{"formula": "Li3 Na5 Nb8 O24", "sg": "No. 146", "xc": "r²SCAN", "piezoelectric coefficient e_33 along the direction of its maximum [C/m2]": 5.46, "maximum longitudinal piezoelectric strain coefficient [pC/N]": 76.2, "maximum longitudinal piezoelectric voltage coefficient [mV m/N]": 95.2, "highest piezoelectric charge constant in shear [pC/N]": 154.5, "hydrostatic charge constant (d_h) [pC/N]": 12.7, "maximum thickness-extensional electromechanical coupling k_t² [%]": 38.1}
{"formula": "lead fluoride", "sg": "No. 186", "xc": "PBEsol", "piezoelectric coefficient e_33 along the direction of its maximum [C/m2]": 1.85, "maximum longitudinal piezoelectric strain coefficient [pC/N]": 50.3, "maximum longitudinal piezoelectric voltage coefficient [mV m/N]": 175.7, "highest piezoelectric charge constant in shear [pC/N]": 114.1, "hydrostatic charge constant (d_h) [pC/N]": 30.6, "maximum thickness-extensional electromechanical coupling k_t² [%]": 26.7}